Simulation summary

compound; symmetry; method; result
C3Mn7; #62; r²SCAN; "volume of the unit cell 409.2 Å³; number of formula units Z 4; volume per atom 10.23 Å³"
Suzuki-type Cl8Li6Mg; -; r²SCAN; "unit cell volume 1083 Å³; number of atoms in the cell 60"
HfO8Zr3; #115; PET-MAD-S 1.6 (machine-learned potential); "cell volume 135.1 Å³; number of formula units Z 1; volume per atom 11.26 Å³"
PbSi2; #156; PET-OMat-S (machine-learned potential); volume of the unit cell (6 atoms) 162.3 Å³